DFT results

r²SCAN run on ordered Hf0.75Zr0.25O2 (space group P1, #1) finished: unit-cell volume (12 atoms) = 133.0 Å³
LDA run on V2Al3 (space group P4/m, #83) finished: unit-cell volume (10 atoms) = 137.9 Å³
r²SCAN run on V5GeSi2 (space group I4/mcm, #140) finished: unit-cell volume (Z = 4) = 423.7 Å³
PET-OMAD-S (machine-learned potential) run on SiMoO5 (space group Amm2, #38) finished: unit-cell volume = 158.2 Å³, number of atoms in the cell = 14
r²SCAN run on CoIr2Pd (space group R-3m, #166) finished: unit-cell volume (hexagonal axes) = 164.2 Å³, number of atoms in the cell = 12, volume per atom = 13.68 Å³
PET-MAD-S 1.6 (machine-learned potential) run on vacancy-ordered double perovskite Cs2TeI6 finished: unit-cell volume = 1663 Å³, number of atoms in the cell = 36
LDA run on SnS2 (space group P4_2/mnm, #136) finished: unit-cell volume = 136.2 Å³, number of atoms in the cell = 6
HSE06 run on Ti3Mo3RhCu (space group R3, #146) finished: unit-cell volume (hexagonal axes) = 358.2 Å³, number of atoms in the cell = 24
PBEsol run on TaNbW5Mo (space group R3m, #160) finished: unit-cell volume (hexagonal axes) = 384.9 Å³, number of formula units Z = 3
r²SCAN+U run on Co3OF5 (space group Cm, #8) finished: unit-cell volume (36 atoms) = 405.7 Å³, volume per atom = 11.27 Å³
PBEsol run on HfTi2Ga2 (space group P4/mbm, #127) finished: unit-cell volume = 166.9 Å³, number of atoms in the cell = 10, volume per atom = 16.69 Å³
r²SCAN run on Ba4TlSn3 (space group Pmm2, #25) finished: unit-cell volume = 324.3 Å³, number of formula units Z = 1
vdW-DF-cx run on In3P2Sb (space group C222_1, #20) finished: unit-cell volume = 695.8 Å³, number of atoms in the cell = 24
r²SCAN run on B2O3 (space group C2) finished: unit-cell volume = 669.6 Å³, number of formula units Z = 8
TPSS run on B2 RhAl (space group Pm-3m) finished: unit-cell volume = 26.67 Å³, number of atoms in the cell = 2
PBEsol run on Cd2MgS2Se (space group Imm2) finished: unit-cell volume (Z = 2) = 301.6 Å³
r²SCAN+rVV10 run on PtAu2ZrO5 (space group Pnma, #62) finished: unit-cell volume = 472.7 Å³, number of formula units Z = 4
r²SCAN run on Sc2PC (space group R-3m, #166) finished: unit-cell volume (hexagonal axes) = 186.6 Å³, number of atoms in the cell = 12
PBE run on CoCu2 (space group Fm-3m) finished: unit-cell volume = 169.5 Å³, number of formula units Z = 4
HSEsol run on V2PdCu (space group P4/mmm, #123) finished: unit-cell volume (Z = 1) = 50.74 Å³, volume per atom = 12.69 Å³
GFN1-xTB (tight binding) run on BN (space group P-6m2, #187) finished: unit-cell volume (Z = 2) = 37.01 Å³
r²SCAN run on stannite-type Cu2CdSiTe4 finished: unit-cell volume = 448.0 Å³, number of formula units Z = 2, volume per atom = 28.00 Å³
PET-MAD-S 1.6 (machine-learned potential) run on Ga2ScAlP4 (space group I2_12_12_1, #24) finished: unit-cell volume (32 atoms) = 698.3 Å³
r²SCAN run on SrPbZr2S6 (space group Pmm2, #25) finished: unit-cell volume = 260.1 Å³, number of formula units Z = 1
EAM (force field) run on Ta4TiWMo10 (space group Cmmm, #65) finished: unit-cell volume = 520.3 Å³, number of formula units Z = 2, volume per atom = 16.26 Å³
rev-vdW-DF2 run on ZnBe2I4Br2 (space group Ibam, #72) finished: unit-cell volume = 1202 Å³, number of formula units Z = 4
PBEsol run on Sn2HgSeTe2 (space group Imm2, #44) finished: unit-cell volume (12 atoms) = 335.8 Å³
MACE-MPA-0 (machine-learned potential) run on WPd6Au2 (space group C2/m) finished: unit-cell volume = 285.2 Å³, number of atoms in the cell = 18, volume per atom = 15.84 Å³
r²SCAN+rVV10 run on chalcopyrite ZnSiP2 (space group I-42d, #122) finished: unit-cell volume (16 atoms) = 300.3 Å³, volume per atom = 18.77 Å³
PET-OMAD-S (machine-learned potential) run on TiTaGe2Si2 (space group F222, #22) finished: unit-cell volume = 357.1 Å³, number of formula units Z = 4, volume per atom = 14.88 Å³
r²SCAN run on MgCdSeS (space group P1, #1) finished: unit-cell volume = 199.7 Å³, number of formula units Z = 2, volume per atom = 24.97 Å³
r²SCAN run on Hf3AlBiN2 (space group Pmma) finished: unit-cell volume = 456.7 Å³, number of atoms in the cell = 28